Simulation summary

Task: estimate the r²SCAN result for MgIr₂Be₂ (space group P4/mbm, tetragonal).
Answer: unit cell volume (Z = 2) 117.4 Å³ and volume per atom 11.74 Å³

Task: estimate the r²SCAN+U result for Bi2NiO6 (space group P42/mnm).
Answer: cell volume (18 atoms) 227.0 Å³ and volume per atom 12.61 Å³

Task: estimate the r²SCAN+rVV10 result for TlBiP₂Se₆ (space group P2₁/c, monoclinic).
Answer: unit-cell volume 1070 Å³, number of formula units Z 4 and volume per atom 26.74 Å³

Q: What does r²SCAN give for Ba₂ScBiO₆ (space group Fm-3m, cubic)?
A: The unit-cell volume is 592.1 Å³ and the number of formula units Z is 4.

Q: What does r²SCAN+rVV10 give for Tl3ScSb2Te6 (space group C2/m)?
A: The volume of the unit cell (24 atoms) is 785.0 Å³.

Q: What does MACE-MPA-0 (machine-learned potential) give for InZrTe (space group P4/nmm, tetragonal) (remark: doubtful: it relaxed to a cell whose proportions differ from the given one's by over 8%)?
A: The unit-cell volume is 170.1 Å³, the number of formula units Z is 2 and the volume per atom is 28.35 Å³.

Q: What does r²SCAN give for TaW2O7F2 (space group C2)?
A: The cell volume V (Z = 2) is 344.4 Å³.

Task: estimate the PET-MAD-S 1.6+D3(BJ) (machine-learned potential) result for CrO₃ (chromium(VI) oxide) (space group Ama2, orthorhombic).
Answer: cell volume V 222.1 Å³ and number of atoms in the cell 16

Q: What does r²SCAN give for HfPdCu (space group I4mm, tetragonal)?
A: The unit-cell volume (Z = 2) is 95.40 Å³.

Q: What does PBE+D3(BJ) give for Bi₃SbSe₃Te₃ (space group Pm, monoclinic)?
A: The volume of the conventional unit cell is 303.5 Å³, the number of atoms in the cell is 10 and the volume per atom is 30.35 Å³.

Task: estimate the MACE-MPA-0 (machine-learned potential) result for Pb₂ZrTiO₆ (PZT 50/50) (space group Pmm2, orthorhombic) (remark: doubtful: it relaxed to a cell whose proportions differ from the given one's by over 8%).
Answer: volume of the unit cell (10 atoms) 147.3 Å³ and volume per atom 14.73 Å³

Q: What does r²SCAN+U give for LiCu₃Hf₂O₆ (space group P6₃/mcm, hexagonal)?
A: The cell volume V is 307.9 Å³, the number of atoms in the cell is 24 and the volume per atom is 12.83 Å³.

Q: What does PET-OMat-S (machine-learned potential) give for ScPt₄In₃ (space group C2/m, monoclinic)?
A: The unit cell volume is 300.9 Å³ and the number of formula units Z is 2.

Task: estimate the SevenNet-0 (machine-learned potential) result for NaAuC₂N₂ (space group R-3, rhombohedral).
Answer: volume of the conventional unit cell (hexagonal axes, Z = 9) 1005 Å³

Task: estimate the r²SCAN result for NiTa₈C₄S₈ (space group P-3m1, trigonal).
Answer: unit cell volume 327.4 Å³ and number of formula units Z 1

Task: estimate the SevenNet-l3i5 (machine-learned potential) result for V2CoNiGe2 (space group P-4m2).
Answer: unit-cell volume (Z = 1) 85.46 Å³

Task: estimate the r²SCAN+rVV10 result for Hg₅H₂ClF₂ (space group C2/m, monoclinic).
Answer: unit-cell volume 452.6 Å³ and number of formula units Z 2

Task: estimate the vdW-DF2 result for Nb₂CAs MAX phase (space group P6₃/mmc, hexagonal).
Answer: unit-cell volume 124.2 Å³ and number of formula units Z 2

Q: What does TM give for Zr2AgCu (space group P4mm) (remark: doubtful: the cell isn't fully relaxed)?
A: The conventional cell volume is 73.44 Å³ and the number of formula units Z is 1.

Task: estimate the r²SCAN result for ScAg₂Sn (space group P4/nmm, tetragonal).
Answer: volume of the conventional unit cell (Z = 20) 1640 Å³ and volume per atom 20.50 Å³

Q: What does r²SCAN give for BaBi₂F₈ (space group C2/m, monoclinic)?
A: The volume of the unit cell (22 atoms) is 333.7 Å³.

Q: What does r²SCAN give for LiCu3TiS4 (space group P-43m)?
A: The unit cell volume is 164.1 Å³ and the number of atoms in the cell is 9.

Q: What does PBEsol give for InAl₂PAs₂ (space group I-4m2, tetragonal)?
A: The volume of the unit cell is 283.1 Å³ and the number of formula units Z is 2.

Task: estimate the r²SCAN result for MgWO₄ (magnesium tungsten oxide) (space group Cmcm, orthorhombic).
Answer: unit cell volume 317.0 Å³, number of atoms in the cell 24 and volume per atom 13.21 Å³

Task: estimate the PBEsol result for Nb3CP2 (space group P-3m1).
Answer: volume of the unit cell (12 atoms) 170.4 Å³

Q: What does LDA give for alpha-Si3N4 (space group P31c)?
A: The unit cell volume is 289.2 Å³, the number of atoms in the cell is 28 and the volume per atom is 10.33 Å³.

Task: estimate the PBE+D4 result for AlB₃N₄ (space group Imm2, orthorhombic).
Answer: cell volume V (16 atoms) 163.0 Å³

Task: estimate the r²SCAN result for Ba₂₆LaO₂₇ (space group Fm-3m, cubic).
Answer: conventional cell volume (Z = 4) 4553 Å³ and volume per atom 21.08 Å³

Q: What does r²SCAN give for Sr₂AgSb (space group Fm-3m, cubic)?
A: The unit cell volume is 500.6 Å³, the number of formula units Z is 4 and the volume per atom is 31.29 Å³.

Task: estimate the PBEsol result for TaNbC₂ (space group P-3m1, trigonal).
Answer: volume of the unit cell 89.91 Å³ and number of atoms in the cell 8

Task: estimate the SCAN result for InAlAsSb (space group R3m, rhombohedral).
Answer: volume of the conventional unit cell (hexagonal axes) 344.2 Å³, number of formula units Z 3 and volume per atom 28.68 Å³

Task: estimate the r²SCAN result for Hf2TiRu6Fe3C3 (space group C2/m).
Answer: volume of the conventional unit cell 372.2 Å³ and number of formula units Z 2